{"compound": "Sr3NpO6", "space_group": "R-3", "method": "r²SCAN", "incompressibility [GPa]": 92}
{"compound": "monoclinic Mg₈Pt₂Ag", "space_group": "C2/m", "method": "r²SCAN", "occupation n_5d per Pt atom": 9.6, "centre of gravity of the occupied Pt 5d states with respect to the Fermi energy [eV]": -3.54, "occupation n_4d per Ag atom": 9.9, "centre of gravity of the occupied Ag 4d states with respect to the Fermi energy [eV]": -5.15}
{"compound": "orthorhombic MgPt₃O₆", "space_group": "Cmmm", "method": "HSE06", "ion-clamped dielectric constant": 7.71, "index of refraction (n)": 2.78, "refractive index anisotropy (Δn)": 0.481, "sub-gap reflectivity R": 0.221, "αel [Å³ per formula unit]": 18.5}
{"compound": "tetragonal Ce₂N₂Te", "space_group": "I4/mmm", "method": "r²SCAN shifted to the HSE06 gap", "static refractive index n(0)": 3.46, "ion-clamped dielectric constant": 11.9, "index of refraction at 589 nm": 4.01, "static electronic birefringence": 0.283, "birefringence at 589 nm": 0.145, "direct optical absorption onset E_onset at 1 μm⁻¹ [eV]": 1.53}